cristobalite-type boron orthophosphate
functional: r²SCAN
remark: with a line 84% as strong at 926 cm⁻¹
strongest IR peak position (770–1250 cm⁻¹): 1074 cm-1